Simulation summary

MgAu2F8 (space group P21/c) by DFT (r2SCAN) => frequency of the strongest IR mode 572 cm^-1, band strength A of the most intense IR absorption 689 km/mol, infrared intensity sum 2270 km/mol, maximum polar-mode LO frequency ω_LO 660 cm^-1
CsRb2SiF7 (space group P4/mbm) by DFT (r2SCAN) => frequency of the strongest IR mode 709 cm^-1, band strength A of the most intense IR absorption 1072 km/mol, infrared intensity sum 2630 km/mol, maximum polar-mode LO frequency ω_LO 781 cm^-1